First-principles data

1. hexagonal BaLiP in P-6m2, #187: DFT (PBEsol) unit cell volume 73.18 Å³, number of atoms in the cell 3, volume per atom 24.39 Å³
2. orthorhombic CNVW in Amm2, #38: DFT (PBEsol) unit cell volume 150.6 Å³, number of atoms in the cell 16, volume per atom 9.415 Å³